Within r²SCAN, LaYNi<sub>10</sub> (#47) is found to have a stiffness matrix element C<sub>11</sub> of 300 GPa, a stiffness matrix element C<sub>12</sub> of 99.9 GPa, a stiffness matrix element C<sub>13</sub> of 100 GPa, a stiffness matrix element C<sub>22</sub> of 234 GPa, a stiffness matrix element C<sub>23</sub> of 117 GPa and a stiffness matrix element C<sub>33</sub> of 231 GPa.
Ti<sub>4</sub>InC<sub>2</sub>Se (#187) was studied in r²SCAN, where its stiffness matrix element C<sub>11</sub> equals 314 GPa, its stiffness matrix element C<sub>12</sub> equals 73.5 GPa, its stiffness matrix element C<sub>13</sub> equals 70.7 GPa, its stiffness matrix element C<sub>33</sub> equals 289 GPa and its stiffness matrix element C<sub>44</sub> equals 108 GPa.
Within r²SCAN, Ni<sub>2</sub>InSeS<sub>2</sub> (#9) is found to have a stiffness matrix element C<sub>11</sub> of 112 GPa, a stiffness matrix element C<sub>12</sub> of 53.3 GPa, a stiffness matrix element C<sub>13</sub> of 46.0 GPa, a stiffness matrix element C<sub>22</sub> of 106 GPa, a stiffness matrix element C<sub>23</sub> of 29.1 GPa and a stiffness matrix element C<sub>33</sub> of 109 GPa.
Ni<sub>5</sub>ZrO<sub>4</sub>(BO<sub>3</sub>)<sub>2</sub> (#26) was studied in r2SCAN+U, where its stiffness matrix element C<sub>44</sub> equals 91.6 GPa, its stiffness matrix element C<sub>55</sub> equals 42.4 GPa and its stiffness matrix element C<sub>66</sub> equals 50.5 GPa.
La5MgIn4 (P4/mmm) was studied in r²SCAN, where its stiffness matrix element C<sub>11</sub> equals 57.9 GPa, its stiffness matrix element C<sub>12</sub> equals 39.0 GPa, its stiffness matrix element C<sub>13</sub> equals 41.3 GPa, its stiffness matrix element C<sub>33</sub> equals 57.5 GPa, its stiffness matrix element C<sub>44</sub> equals 38.6 GPa and its stiffness matrix element C<sub>66</sub> equals 35.9 GPa.
BaMg<sub>2</sub>Cu (#63) was studied in r²SCAN, where its stiffness matrix element C<sub>11</sub> equals 49.1 GPa, its stiffness matrix element C<sub>12</sub> equals 20.9 GPa, its stiffness matrix element C<sub>13</sub> equals 27.2 GPa, its stiffness matrix element C<sub>22</sub> equals 29.2 GPa, its stiffness matrix element C<sub>23</sub> equals 15.9 GPa and its stiffness matrix element C<sub>33</sub> equals 55.5 GPa.
Within r²SCAN, TlCu4Se3 (P4/mmm) is found to have a stiffness matrix element C<sub>11</sub> of 83.9 GPa, a stiffness matrix element C<sub>12</sub> of 29.1 GPa, a stiffness matrix element C<sub>13</sub> of 40.7 GPa, a stiffness matrix element C<sub>33</sub> of 69.8 GPa, a stiffness matrix element C<sub>44</sub> of 17.3 GPa and a stiffness matrix element C<sub>66</sub> of 12.6 GPa.
C<sub>6</sub>H<sub>12</sub>N<sub>2</sub>O<sub>4</sub>Pd (#2) was studied in r2SCAN+rVV10, where its stiffness matrix element C<sub>44</sub> equals 8.5 GPa, its stiffness matrix element C<sub>55</sub> equals 8.5 GPa, its stiffness matrix element C<sub>66</sub> equals 5.0 GPa, its stiffness matrix element C<sub>14</sub> equals -2.2 GPa, its stiffness matrix element C<sub>15</sub> equals 0.8 GPa and its stiffness matrix element C<sub>16</sub> equals -0.7 GPa.
Ag2ZnAl (Pmm2) was studied in r²SCAN, where its stiffness matrix element C<sub>44</sub> equals 63.0 GPa, its stiffness matrix element C<sub>55</sub> equals 44.5 GPa and its stiffness matrix element C<sub>66</sub> equals 44.6 GPa.
Within r²SCAN, Sc<sub>6</sub>CoPt<sub>5</sub> (#65) is found to have a stiffness matrix element C<sub>11</sub> of 218 GPa, a stiffness matrix element C<sub>12</sub> of 95.4 GPa, a stiffness matrix element C<sub>13</sub> of 114 GPa, a stiffness matrix element C<sub>22</sub> of 211 GPa, a stiffness matrix element C<sub>23</sub> of 113 GPa and a stiffness matrix element C<sub>33</sub> of 200 GPa.
Cs<sub>3</sub>LaI<sub>6</sub> (#84) was studied in r2SCAN+rVV10, where its stiffness matrix element C<sub>16</sub> equals -0.4 GPa.
Within r2SCAN+rVV10, Mn<sub>2</sub>TeSe<sub>3</sub> (#6) is found to have a stiffness matrix element C<sub>11</sub> of 95.9 GPa, a stiffness matrix element C<sub>12</sub> of 29.1 GPa, a stiffness matrix element C<sub>13</sub> of 24.2 GPa, a stiffness matrix element C<sub>22</sub> of 87.7 GPa, a stiffness matrix element C<sub>23</sub> of 27.3 GPa and a stiffness matrix element C<sub>33</sub> of 35.6 GPa.
AgPdTe<sub>4</sub> (#10) was studied in r2SCAN+rVV10, where its stiffness matrix element C<sub>44</sub> equals 23.9 GPa, its stiffness matrix element C<sub>55</sub> equals 31.2 GPa, its stiffness matrix element C<sub>66</sub> equals 36.4 GPa, its stiffness matrix element C<sub>15</sub> equals 11.5 GPa, its stiffness matrix element C<sub>25</sub> equals 20.1 GPa and its stiffness matrix element C<sub>35</sub> equals -0.1 GPa.
Within r2SCAN+rVV10, C<sub>13</sub>H<sub>12</sub>N<sub>2</sub>O<sub>3</sub> (#2) is found to have a stiffness matrix element C<sub>11</sub> of 16.7 GPa, a stiffness matrix element C<sub>12</sub> of 9.4 GPa, a stiffness matrix element C<sub>13</sub> of 11.6 GPa, a stiffness matrix element C<sub>22</sub> of 21.5 GPa, a stiffness matrix element C<sub>23</sub> of 11.1 GPa and a stiffness matrix element C<sub>33</sub> of 39.0 GPa.
Within r2SCAN+rVV10, Bi4SnS7 (Cm) is found to have a stiffness matrix element C<sub>44</sub> of 16.6 GPa, a stiffness matrix element C<sub>55</sub> of 22.7 GPa, a stiffness matrix element C<sub>66</sub> of 33.4 GPa, a stiffness matrix element C<sub>15</sub> of -12.8 GPa, a stiffness matrix element C<sub>25</sub> of -3.8 GPa and a stiffness matrix element C<sub>35</sub> of -5.4 GPa.
ZrRhCu<sub>4</sub> (#216) was studied in r²SCAN, where its stiffness matrix element C<sub>11</sub> equals 285 GPa, its stiffness matrix element C<sub>12</sub> equals 127 GPa and its stiffness matrix element C<sub>44</sub> equals 62.5 GPa.
Within r²SCAN, Ni8GaSi2 (C2/m) is found to have a stiffness matrix element C<sub>44</sub> of 106 GPa, a stiffness matrix element C<sub>55</sub> of 26.8 GPa, a stiffness matrix element C<sub>66</sub> of 108 GPa, a stiffness matrix element C<sub>15</sub> of -3.9 GPa, a stiffness matrix element C<sub>25</sub> of 30.6 GPa and a stiffness matrix element C<sub>35</sub> of 10.7 GPa.
Within r2SCAN+rVV10, (N<sub>2</sub>H<sub>5</sub>)<sub>4</sub>(P<sub>4</sub>O<sub>12</sub>) (#2) is found to have a stiffness matrix element C<sub>24</sub> of -5.8 GPa, a stiffness matrix element C<sub>25</sub> of -1.2 GPa, a stiffness matrix element C<sub>26</sub> of -3.7 GPa, a stiffness matrix element C<sub>34</sub> of 3.1 GPa, a stiffness matrix element C<sub>35</sub> of 2.7 GPa and a stiffness matrix element C<sub>36</sub> of -1.6 GPa.
Within r²SCAN, SrInSn<sub>2</sub> (#123) is found to have a stiffness matrix element C<sub>11</sub> of 60.2 GPa, a stiffness matrix element C<sub>12</sub> of 31.4 GPa, a stiffness matrix element C<sub>13</sub> of 20.4 GPa, a stiffness matrix element C<sub>33</sub> of 101 GPa, a stiffness matrix element C<sub>44</sub> of 18.7 GPa and a stiffness matrix element C<sub>66</sub> of 17.9 GPa.
Within r2SCAN+rVV10, Ba<sub>2</sub>GeTe<sub>2</sub>S<sub>2</sub> (#11) is found to have a stiffness matrix element C<sub>44</sub> of 20.3 GPa, a stiffness matrix element C<sub>55</sub> of 21.3 GPa, a stiffness matrix element C<sub>66</sub> of 12.5 GPa, a stiffness matrix element C<sub>15</sub> of -11.2 GPa, a stiffness matrix element C<sub>25</sub> of 0.5 GPa and a stiffness matrix element C<sub>35</sub> of 9.1 GPa.
InSb<sub>2</sub>Se (#6) was studied in r2SCAN+rVV10, where its stiffness matrix element C<sub>11</sub> equals 106 GPa, its stiffness matrix element C<sub>12</sub> equals 19.6 GPa, its stiffness matrix element C<sub>13</sub> equals 18.6 GPa, its stiffness matrix element C<sub>22</sub> equals 71.7 GPa, its stiffness matrix element C<sub>23</sub> equals 30.0 GPa and its stiffness matrix element C<sub>33</sub> equals 52.3 GPa.
KSb<sub>2</sub>Se<sub>4</sub> (#2) was studied in r2SCAN+rVV10, where its stiffness matrix element C<sub>45</sub> equals -3.1 GPa, its stiffness matrix element C<sub>46</sub> equals 5.1 GPa and its stiffness matrix element C<sub>56</sub> equals -1.8 GPa.
Li<sub>2</sub>BeSiTe<sub>4</sub> (#82) was studied in r2SCAN+rVV10, where its stiffness matrix element C<sub>11</sub> equals 52.1 GPa, its stiffness matrix element C<sub>12</sub> equals 20.2 GPa, its stiffness matrix element C<sub>13</sub> equals 30.5 GPa, its stiffness matrix element C<sub>33</sub> equals 44.9 GPa, its stiffness matrix element C<sub>44</sub> equals 25.2 GPa and its stiffness matrix element C<sub>66</sub> equals 15.8 GPa.
Within r²SCAN, Y(IO<sub>3</sub>)<sub>3</sub> (#14) is found to have a stiffness matrix element C<sub>46</sub> of 0.0 GPa.
Within r2SCAN+rVV10, SeS (#5) is found to have a stiffness matrix element C<sub>11</sub> of 17.3 GPa, a stiffness matrix element C<sub>12</sub> of 1.7 GPa, a stiffness matrix element C<sub>13</sub> of 14.1 GPa, a stiffness matrix element C<sub>22</sub> of 32.2 GPa, a stiffness matrix element C<sub>23</sub> of -1.9 GPa and a stiffness matrix element C<sub>33</sub> of 20.5 GPa.
KYP<sub>4</sub>O<sub>12</sub> (#15) was studied in r²SCAN, where its stiffness matrix element C<sub>46</sub> equals 8.1 GPa.
Ta<sub>9</sub>O<sub>21</sub>(PO<sub>4</sub>) (#82) was studied in r²SCAN, where its stiffness matrix element C<sub>16</sub> equals -75.6 GPa.
RuSnCa2O6 (P21/c) was studied in r²SCAN, where its stiffness matrix element C<sub>11</sub> equals 259 GPa, its stiffness matrix element C<sub>12</sub> equals 142 GPa, its stiffness matrix element C<sub>13</sub> equals 107 GPa, its stiffness matrix element C<sub>22</sub> equals 295 GPa, its stiffness matrix element C<sub>23</sub> equals 113 GPa and its stiffness matrix element C<sub>33</sub> equals 290 GPa.
MgAl<sub>2</sub>SnO<sub>6</sub> (#146) was studied in r²SCAN, where its stiffness matrix element C<sub>15</sub> equals -1.3 GPa.
YZrZn17 (R3m) was studied in r²SCAN, where its stiffness matrix element C<sub>11</sub> equals 193 GPa, its stiffness matrix element C<sub>12</sub> equals 63.4 GPa, its stiffness matrix element C<sub>13</sub> equals 53.0 GPa, its stiffness matrix element C<sub>33</sub> equals 202 GPa, its stiffness matrix element C<sub>44</sub> equals 66.7 GPa and its stiffness matrix element C<sub>14</sub> equals -1.4 GPa.
Within r²SCAN, Ba<sub>2</sub>BiCu<sub>3</sub>O<sub>6</sub> (#123) is found to have a stiffness matrix element C<sub>11</sub> of 208 GPa, a stiffness matrix element C<sub>12</sub> of 97.3 GPa, a stiffness matrix element C<sub>13</sub> of 54.6 GPa, a stiffness matrix element C<sub>33</sub> of 121 GPa, a stiffness matrix element C<sub>44</sub> of 26.7 GPa and a stiffness matrix element C<sub>66</sub> of 74.0 GPa.
La<sub>8</sub>Co<sub>2</sub>C (#12) was studied in r²SCAN, where its stiffness matrix element C<sub>11</sub> equals 30.8 GPa, its stiffness matrix element C<sub>12</sub> equals 10.5 GPa, its stiffness matrix element C<sub>13</sub> equals 19.0 GPa, its stiffness matrix element C<sub>22</sub> equals 62.5 GPa, its stiffness matrix element C<sub>23</sub> equals 12.2 GPa and its stiffness matrix element C<sub>33</sub> equals 31.7 GPa.